Crystal; Symmetry; Method; Remark; Result
cubic cobalt silicide Co2Si; Fm-3m; DFT (r2SCAN); -; unit cell volume (Z = 4) 142.7 Å³
tetragonal Au5Ni4 intermetallic; I4/mmm; SevenNet-0 (machine-learned potential); doubtful: it relaxed to a cell whose proportions differ from the given one's by over 8%; "unit cell volume 269.0 Å³; number of formula units Z 2"
Sr2ZrSnO6; Fm-3m; r²SCAN+SOC; -; "unit cell volume 552.0 Å³; number of atoms in the cell 40; volume per atom 13.80 Å³"
tetragonal VNiPd2 intermetallic; I4/mmm; DFT (r2SCAN); -; "volume of the conventional unit cell 106.7 Å³; number of formula units Z 2"
orthorhombic Pd6ZnAl intermetallic; Cmmm; DFT (r2SCAN); -; "cell volume 233.6 Å³; number of formula units Z 2"
trigonal mercury scandium technetium oxide HgScTc2O8; P-3m1; r²SCAN+rVV10; -; "volume of the unit cell 221.0 Å³; number of formula units Z 1; volume per atom 18.42 Å³"
cubic Pd7Hg intermetallic; Fm-3m; GFN1-xTB (tight binding); -; unit cell volume (32 atoms) 504.0 Å³
hexagonal rubidium carbide RbC8; P6/mmm; PBE+D3; -; "conventional cell volume 123.3 Å³; number of formula units Z 1; volume per atom 13.70 Å³"
CoIr3Sb4Se4; R3; SevenNet-0 (machine-learned potential); -; "unit cell volume (hexagonal axes, 36 atoms) 721.3 Å³; volume per atom 20.04 Å³"
orthorhombic ZrHfSi2O8; Pmm2; DFT (PBEsol); -; "conventional cell volume 114.2 Å³; number of formula units Z 1"
orthorhombic TiGeSi; F222; DFT (PBEsol); -; volume of the conventional unit cell (Z = 8) 352.1 Å³
γ′-Ni3Al; Pm-3m; DFT (r2SCAN); -; "cell volume V 43.86 Å³; number of formula units Z 1; volume per atom 10.96 Å³"